First-principles data

Zr₂TiSnS₈ (zirconium titanium tin sulfide) (#15) by GGA-PBE => conventional cell volume 1117 Å³, number of formula units Z 4, volume per atom 23.27 Å³
K₂GeAs₂ (#115) by r2SCAN+rVV10 => conventional cell volume (Z = 1) 135.9 Å³, volume per atom 27.18 Å³
TiAuZnAl intermetallic (#10) by r2SCAN+D3(BJ)-ATM => conventional cell volume 61.70 Å³, number of formula units Z 1
Mn₃FeIr₆ intermetallic (#139) by r2SCAN meta-GGA => conventional cell volume 546.8 Å³, number of formula units Z 4
InH₂F (#123) by PET-OMat-S (machine-learned potential) => conventional cell volume (4 atoms) 62.27 Å³
Cd₃Hg₃Se₂STe₃ (#8) by Stillinger-Weber (force field) => conventional cell volume 727.2 Å³, number of atoms in the cell 24
MoWO₅ (molybdenum tungsten oxide) (#38) by PET-OMat-S (machine-learned potential) => conventional cell volume 197.2 Å³, number of formula units Z 2, volume per atom 14.08 Å³
Cr3CP (Cmcm) by r2SCAN meta-GGA => conventional cell volume 228.4 Å³, number of atoms in the cell 20